First-principles data

LiCaRuGa₃ (No. 160), -0.75% biaxial strain in the (0001) plane by PET-OMAD-S (machine-learned potential) -> wavenumber of the lowest-lying optical phonon at the Brillouin zone centre (negative if imaginary) 101.9 cm-1
ScMo₂O₇F (No. 13) by r2SCAN -> first moment of the normalized scandium partial phonon density of states 270 cm-1, first moment of the normalized molybdenum partial phonon density of states 290 cm-1, first moment of the normalized oxygen partial phonon density of states 459 cm-1, first moment of the normalized fluorine partial phonon density of states 258 cm-1